DFT results

Calculations on Ga2 Li3 O6 Tl1 (Pmc21, orthorhombic) with r2SCAN+rVV10 yield a magnetic moment of 0.00 μB per formula unit.

With HSEsol, we obtain for Cd1 Ge1 Li2 Se4 (Pmn21, orthorhombic) a magnetic moment of 0.00 μB per formula unit.

Calculations on Os4 Po1 Te7 (R3, rhombohedral) with r2SCAN+rVV10 yield a magnetic moment of 0.00 μB per formula unit.

Calculations on Co1 Ta4 W5 (P4/mmm, tetragonal) with DFT (r2SCAN) (remark: another spin order may be lower) yield a magnetic moment of 2.01 μB per formula unit.

Calculations on F1 O4 S1 Tl3 (Fm-3m, cubic) with r2SCAN+rVV10 yield a magnetic moment of 0.00 μB per formula unit.

Calculations on Ag1 Cu1 In2 S2 Te2 (C2, monoclinic) with r2SCAN+rVV10 yield a magnetic moment of 0.00 μB per formula unit.

Calculations on Cs2Cd2ZnSnSb4 (C222) with hybrid DFT (HSE06) yield a magnetic moment of 0.00 μB per formula unit.

Calculations on Co6 Fe1 Mn1 (Amm2, orthorhombic) with DFT (r2SCAN) yield a magnetic moment of 17.69 μB per formula unit.

With DFT (r2SCAN), we obtain for Ni3Be2 (I4/mmm) a magnetic moment of 0.00 μB per formula unit.

Calculations on Cr1 F4 O2 V1 (P31, trigonal) with PBE+U (remark: another spin order may be lower) yield a magnetic moment of 3.00 μB per formula unit.

Calculations on AuSbO (P-1) with r2SCAN+rVV10 yield a magnetic moment of 0.00 μB per formula unit.

With r2SCAN+rVV10, we obtain for Hg3 K4 O4 (P4/mmm, tetragonal) a magnetic moment of 0.00 μB per formula unit.